| crystal | symmetry | case | theory | mean distance to the closest neighbouring atom [angstrom] | mean distance d_avg of the 6 nearest atoms from the Rb site [angstrom] |
|---|---|---|---|---|---|
| RbBiS₂ | R-3m | using the KBiS₂ cell parameters | PBEsol | 2.908 | 3.185 |